Calculated properties

With r²SCAN+U, we obtain for thallium jarosite (TlFe3(SO4)2(OH)6) a Pugh's ratio B/G of 1.41, a speed of longitudinal sound waves of 4.93 km s⁻¹, a transverse sound velocity of 2.98 km s⁻¹, a Debye velocity of 3.29 km s⁻¹, a θD of 445 K and a glass limit of κ_lat of 1.3 W/mK.

Calculations on Y5Sn3P (space group P6_3/mcm) with DFT (r2SCAN) (remark: metallic, and in good metals electrons carry most of the heat) yield a Pugh's ratio B/G of 1.47, a speed of longitudinal sound waves of 4.75 km s⁻¹, a transverse sound velocity of 2.84 km s⁻¹, a Debye velocity of 3.14 km s⁻¹, a θD of 312 K and a glass limit of κ_lat of 0.65 W/mK.

Calculations on La5P4O (space group I4) with r²SCAN+rVV10 (remark: metallic, and in good metals electrons carry most of the heat) yield a Pugh's ratio B/G of 1.57, a speed of longitudinal sound waves of 4.89 km s⁻¹, a transverse sound velocity of 2.87 km s⁻¹, a Debye velocity of 3.18 km s⁻¹, a θD of 321 K and a glass limit of κ_lat of 0.68 W/mK.

With r²SCAN+rVV10, we obtain for BaTh2S5 (space group P21/c) a Pugh's ratio B/G of 1.89, a speed of longitudinal sound waves of 4.36 km s⁻¹, a transverse sound velocity of 2.43 km s⁻¹, a Debye velocity of 2.71 km s⁻¹, a θD of 276 K and a glass limit of κ_lat of 0.60 W/mK.

With DFT (r2SCAN), we obtain for Pd2Au3Al2 (space group C2/m) (remark: metallic, and in good metals electrons carry most of the heat) a Pugh's ratio B/G of 4.13, a speed of longitudinal sound waves of 3.96 km s⁻¹, a transverse sound velocity of 1.69 km s⁻¹, a Debye velocity of 1.91 km s⁻¹, a θD of 227 K and a glass limit of κ_lat of 0.65 W/mK.

In experiments on LiGaO2 (orthorhombic, class 2mm, Pna21), the transverse speed of sound is 3500 m/s (piezoelectrically stiffened shear mode v4D). With DFT (r2SCAN), we obtain for alpha-LiGaO2 (space group R-3m) a Pugh's ratio B/G of 1.61, a speed of longitudinal sound waves of 7.09 km s⁻¹, a transverse sound velocity of 4.14 km s⁻¹, a Debye velocity of 4.59 km s⁻¹, a θD of 662 K and a glass limit of κ_lat of 2.0 W/mK.

In experiments on ZrO2 (phase not stated), the longitudinal speed of sound is 7020 m/s (ceramic, sample density 5.70 g/cm3) and the transverse speed of sound is 3660 m/s, or 3.66 km/s (ceramic, sample density 5.70 g/cm3). With DFT (r2SCAN), we obtain for ZrO2 (space group Pnma) a Pugh's ratio B/G of 1.93, a speed of longitudinal sound waves of 7.06 km s⁻¹, a transverse sound velocity of 3.91 km s⁻¹, a Debye velocity of 4.35 km s⁻¹, a θD of 567 K and a glass limit of κ_lat of 1.6 W/mK.

Calculations on AuInSnSe3 (space group Cmcm) with r²SCAN+rVV10 yield a Pugh's ratio B/G of 2.15, a speed of longitudinal sound waves of 3.22 km s⁻¹, a transverse sound velocity of 1.72 km s⁻¹, a Debye velocity of 1.93 km s⁻¹, a θD of 196 K and a glass limit of κ_lat of 0.43 W/mK.

Calculations on NbPd6Pt2 (space group C2/m) with DFT (r2SCAN) (remark: metallic, and in good metals electrons carry most of the heat) yield a Pugh's ratio B/G of 2.77, a speed of longitudinal sound waves of 4.79 km s⁻¹, a transverse sound velocity of 2.36 km s⁻¹, a Debye velocity of 2.65 km s⁻¹, a θD of 319 K and a glass limit of κ_lat of 0.86 W/mK.

With DFT (r2SCAN), we obtain for SrAl2S4 (space group Cccm) a Pugh's ratio B/G of 1.60, a speed of longitudinal sound waves of 5.23 km s⁻¹, a transverse sound velocity of 3.05 km s⁻¹, a Debye velocity of 3.39 km s⁻¹, a θD of 351 K and a glass limit of κ_lat of 0.76 W/mK.

With r²SCAN+U+rVV10, we obtain for Co3(PO4)2·8H2O (space group C2/m) a Pugh's ratio B/G of 1.77, a speed of longitudinal sound waves of 5.68 km s⁻¹, a transverse sound velocity of 3.22 km s⁻¹, a Debye velocity of 3.58 km s⁻¹, a θD of 536 K and a glass limit of κ_lat of 1.7 W/mK.

Calculations on ScTi2Ru3 (space group P4/mmm) with DFT (r2SCAN) (remark: metallic, and in good metals electrons carry most of the heat) yield a Pugh's ratio B/G of 2.07, a speed of longitudinal sound waves of 6.34 km s⁻¹, a transverse sound velocity of 3.44 km s⁻¹, a Debye velocity of 3.84 km s⁻¹, a θD of 463 K and a glass limit of κ_lat of 1.2 W/mK.

With DFT (r2SCAN), we obtain for Cu4Al (space group I4/m) (remark: metallic, and in good metals electrons carry most of the heat) a Pugh's ratio B/G of 3.13, a speed of longitudinal sound waves of 5.29 km s⁻¹, a transverse sound velocity of 2.51 km s⁻¹, a Debye velocity of 2.82 km s⁻¹, a θD of 367 K and a glass limit of κ_lat of 1.1 W/mK.

Calculations on ScW4O12 (space group C2/m) with r²SCAN+U (remark: metallic, and in good metals electrons carry most of the heat) yield a Pugh's ratio B/G of 1.60, a speed of longitudinal sound waves of 6.12 km s⁻¹, a transverse sound velocity of 3.58 km s⁻¹, a Debye velocity of 3.97 km s⁻¹, a θD of 510 K and a glass limit of κ_lat of 1.4 W/mK.

Calculations on PtSi (space group P63/mmc) with DFT (r2SCAN) (remark: metallic, and in good metals electrons carry most of the heat) yield a Pugh's ratio B/G of 3.13, a speed of longitudinal sound waves of 4.91 km s⁻¹, a transverse sound velocity of 2.32 km s⁻¹, a Debye velocity of 2.61 km s⁻¹, a θD of 310 K and a glass limit of κ_lat of 0.84 W/mK.

Calculations on La3Ni4Ge2Si2 (space group Immm) with DFT (r2SCAN) (remark: metallic, and in good metals electrons carry most of the heat) yield a Pugh's ratio B/G of 2.68, a speed of longitudinal sound waves of 4.83 km s⁻¹, a transverse sound velocity of 2.41 km s⁻¹, a Debye velocity of 2.70 km s⁻¹, a θD of 302 K and a glass limit of κ_lat of 0.76 W/mK.